Q: What does r²SCAN give for tetragonal Mn3Pt12Al in P4/mmm, tetragonal?
A: The intraband plasma frequency is 4.55 eV, the root-mean-square Fermi velocity is 3.94 ×10⁵ m/s, the product of resistivity and mean free path is 10.4 ×10⁻¹⁶ Ω m², the minimum unscreened plasma frequency is 4.13 eV, the max. plasma freq. is 4.74 eV and the resistivity–mean free path product along the best axis is 9.67 ×10⁻¹⁶ Ω m².

Q: What does r²SCAN give for orthorhombic SrNiNpS3 in Cmcm, orthorhombic?
A: The effective electron mass in the a direction is 0.32 m_0, the effective mass of electrons along the crystallographic c axis is 1.1 m_0 and the me* along b is 2.9 m_0.

Task: estimate the PBEsol result for rhombohedral ScHf2Ni9 in R-3m, rhombohedral.
Answer: ρ_calc 10.41 g/cm^3, energy relative to competing phases 6 meV per atom and density of states at the Fermi level 0.61 per eV per atom

Q: What does r²SCAN give for TiAu4 in I4/m (at 300 K) (remark: metallic, and in good metals electrons carry most of the heat; the lattice part leaves out scattering by electrons, so may be too high)?
A: The κ_lat (a axis) is 2.4 W/(m K), the b-axis lattice thermal conductivity is 2.4 W/(m K) and the κL along c is 2.6 W/(m K).